DFT results

AlTa4C3 MAX phase by MS2 -> ΔE_f -0.57 eV atom⁻¹
orthorhombic Ir2TaYSb2 (Pmn2_1) by GGA-PBEsol -> bulk elastic modulus 148 GPa
monoclinic BaO4 (C2/c) by r²SCAN -> logarithmic derivative of the magnetic moment with respect to volume 0.05, bulk modulus under hydrostatic loading 51.2 GPa
orthorhombic Mo2N (Pmmn) by r²SCAN -> dimensionless electron–phonon coupling (EPC) strength λ 0.44, percentage of the electron-phonon coupling constant λ from the three lowest branches 27 %, SC transition temperature (Tc) 0.92 K, superconducting Tc from anisotropic theory 0.87 K, T_c^McMillan 1.1 K, T_c^AD 1.1 K; vs experiment: Mo2N (phase not stated): superconducting temperature 5 K
rhombohedral MoNa2Br6 (R-3) by r2SCAN+U+rVV10 -> energy above hull (E_hull) 49 meV atom⁻¹, crystallographic density D_x 4.00 g cm⁻³
orthorhombic PbRbPS4 (P2_12_12_1) by r2SCAN+rVV10 -> d_NN(P–S) 2.03 Å, d_NN(Pb–S) 2.93 Å, d_NN(Rb–S) 3.36 Å
orthorhombic Ga3Zn2Y2 (Cmcm) by r²SCAN -> imaginary dielectric function ε_2 (interband only) at 3 eV 15, imaginary dielectric function ε_2 (interband only) at 5 eV 9.0
Cu3Au-type Ni3Mn, +2% uniaxial strain along [001] by HISS -> largest local spin magnetic moment μ_spin 4.068 μB; vs experiment: unstrained Ni3Mn (Pm-3m): ordered moment 3.15 μB (for Mn, atomically ordered alloy, approximate value)
monoclinic PtSn2TiS8 (Cm) by HSE -> calculated band gap E_g 0.54 eV
NaLiCo2Cl6 (C2/c) by r2SCAN+U+rVV10 -> energy above hull (E_hull) 51 meV atom⁻¹, crystallographic density D_x 2.66 g cm⁻³
cubic SnNbCo2 (111) (Fm-3m), outermost layer a half layer of Nb, subsurface Co by r²SCAN -> azimuthally averaged tensile surface stress 1.1 N/m
monoclinic ordered CaTe0.5Se0.25S0.25 (P2/m) by r2SCAN+rVV10 -> Ca-projected mean phonon frequency 171 1/cm, Te-projected mean phonon frequency 100 1/cm, Se-projected mean phonon frequency 126 1/cm, S-projected mean phonon frequency 187 1/cm
cubic PuP (Fm-3m) by r²SCAN -> n(Pu 6d) per atom summed over filled states 2.3, n(Pu 5f) per atom summed over filled states 5.3, occupied Pu 5f band center relative to the Fermi level -0.77 eV, n(P 3p) per atom summed over filled states 3.5, occupied P 3p band center relative to the Fermi level -2.17 eV
tetragonal Zn2RaAs2 (I4/mmm) by r²SCAN -> ΔE_f -0.77 eV atom⁻¹
tetragonal IrLa4S3 (I4/mmm) by r2SCAN+rVV10 -> resistivity × MFP, worst axis 23.9 ×10⁻¹⁶ Ω m²
tetragonal SnTiPb2O6 (P4mm) by MACE-MPA-0 (machine-learned potential) -> lowest zone-center optical phonon frequency (negative if imaginary) -96.87 1/cm
tetragonal AlCs5H8 (I-4) by r2SCAN+rVV10 shifted to the HSE06 gap -> real part of the refractive index at 589 nm with the electric field perpendicular to c 1.71, refractive index n_c at 589 nm 1.66
monoclinic Pd4Ca4Ge3 (C2/c) by r²SCAN -> V/N 20.5 Å³ per atom
rhombohedral AgLi4I5 (R3m) by HSE -> calculated band gap E_g 3.70 eV
HgCd2Se3 (Cc), Hg vacancy, in the growth that favours it most by r2SCAN+rVV10 with HSE06 band edges (remark: further charges may be stable) -> energy of defect formation with the Fermi level at the gap centre 1.82 eV
orthorhombic WFe2O6 (Pnnm) by r2SCAN+U -> energy above hull (E_hull) 78 meV atom⁻¹, crystallographic density D_x 6.37 g cm⁻³
triclinic V5BiO10 (P1) by r2SCAN+U -> ΔE_f -2.34 eV atom⁻¹
orthorhombic AuTlBr3 (Cmc2_1) by r2SCAN+rVV10 -> ε′(633 nm) 4.7, imaginary part of the relative permittivity at 633 nm 1.9
cotunnite-type ZrO2 (Pnma) by r2SCAN+D3(BJ) (remark: doubtful: it includes the strain energy of another functional's geometry) -> ΔE_f -3.71 eV atom⁻¹; vs experiment: ZrO2 (baddeleyite, P21/c): formation enthalpy -1100.6 kJ/mol (298 K)